Calculated properties

Calculations on LaPtZn2Si (Imm2) with DFT-r2SCAN yield a reflectance (λ = 450 nm) of 43 %, a reflectance (λ = 550 nm) of 48 %, a reflectance (λ = 633 nm) of 55 % and a reflectance (λ = 650 nm) of 58 %.

With DFT-r2SCAN, we obtain for Ni3PdN (Pm-3m) a reflectance (λ = 450 nm) of 38 %, a reflectance (λ = 550 nm) of 44 %, a reflectance (λ = 633 nm) of 55 % and a reflectance (λ = 650 nm) of 57 %.

Calculations on BaMgCu2 (P63/mmc) with DFT-r2SCAN yield a reflectance (λ = 450 nm) of 48 %, a reflectance (λ = 550 nm) of 64 %, a reflectance (λ = 633 nm) of 65 % and a reflectance (λ = 650 nm) of 65 %.

With DFT-r2SCAN, we obtain for CeEu2Si4 (Immm) a reflectance (λ = 450 nm) of 42 %, a reflectance (λ = 550 nm) of 41 %, a reflectance (λ = 633 nm) of 40 % and a reflectance (λ = 650 nm) of 41 %.

With r2SCAN+rVV10, we obtain for Bi2In2Mg (Cm) a reflectance (λ = 450 nm) of 64 %, a reflectance (λ = 550 nm) of 65 %, a reflectance (λ = 633 nm) of 63 % and a reflectance (λ = 650 nm) of 63 %.

Calculations on AlFe6Hf5 (Immm) with DFT-r2SCAN yield a reflectance (λ = 450 nm) of 52 %, a reflectance (λ = 550 nm) of 51 %, a reflectance (λ = 633 nm) of 50 % and a reflectance (λ = 650 nm) of 51 %.

Calculations on Cs4AuSe (I41/amd) with DFT-r2SCAN yield a reflectance (λ = 450 nm) of 16 %, a reflectance (λ = 550 nm) of 9 %, a reflectance (λ = 633 nm) of 6 % and a reflectance (λ = 650 nm) of 6 %.

Calculations on EuIn4 (C2/m) with DFT-r2SCAN yield a reflectance (λ = 450 nm) of 66 %, a reflectance (λ = 550 nm) of 65 %, a reflectance (λ = 633 nm) of 64 % and a reflectance (λ = 650 nm) of 63 %.